DFT results

Calculations on Cu2 Hg1 Se1 Sn1 Te3 (Cm, monoclinic) with HSEsol yield a unit-cell volume of 446.2 Å³ and a number of formula units Z of 2. With r2SCAN meta-GGA, we obtain for Pb1 S3 Sn1 (Cmcm, orthorhombic) a unit-cell volume of 473.9 Å³, a number of formula units Z of 4 and a volume per atom of 23.70 Å³. Calculations on Cl2 Mn1 (Pn-3m, cubic) with r²SCAN+U yield a unit-cell volume of 163.3 Å³ and a number of atoms in the cell of 6. With r²SCAN+D4, we obtain for As2 Rh1 (P-1, triclinic) a unit-cell volume of 218.9 Å³, a number of formula units Z of 4 and a volume per atom of 18.24 Å³. Calculations on Ag5 Cd1 Pb2 (Pmm2, orthorhombic) with PET-OMAD-S (machine-learned potential) yield a unit-cell volume of 161.4 Å³, a number of atoms in the cell of 8 and a volume per atom of 20.18 Å³. Calculations on HfV2AlIn3 (Fmm2) with HSE06 hybrid DFT yield a unit-cell volume of 509.0 Å³ and a number of formula units Z of 4. Calculations on Ir2WTiO8 (Pm) with PW91 yield a unit-cell volume (Z = 1) of 132.6 Å³. Calculations on YAlMoO6 (P21) with GGA-PBE yield a unit-cell volume of 284.2 Å³ and a number of atoms in the cell of 18.